## C8H8BrNO2 (#14)
r2SCAN+rVV10 results
nearest neighbours (C–H): 1.08 Å
nearest neighbours (C–O): 1.22 Å
nearest neighbours (C–N): 1.33 Å
nearest neighbours (C–C): 1.38 Å
nearest neighbours (C–Br): 1.90 Å

## Mg5PdCu4 (P4/mmm)
DFT (r2SCAN) results
nearest neighbours (Mg–Cu): 2.70 Å
nearest neighbours (Mg–Pd): 2.72 Å

## Y3CuGeS7 (P63), Y on Ge's site, in the growth that favours it most
r2SCAN with HSE06 band edges results
remark: further charges may be stable
formation energy with Fermi level at valence band top (charge +1): 3.67 eV
formation energy with Fermi level at valence band top (charge 0): 2.94 eV
formation energy with Fermi level at valence band top (charge -1): 3.33 eV

## calcium copper nickel nitride (Ca2CuNiN2) (#136), double counting: fixed, bands: pbesol, kelvin: 600
PBEsol+DMFT at 600 K with a fixed double counting, paramagnetic results
paramagnet's gap by DMFT: 0.4 eV
paramagnet's largest lasting local moment along one axis by DMFT: 0.79 μB
largest instantaneous local moment along one axis by DMFT: 1.09 μB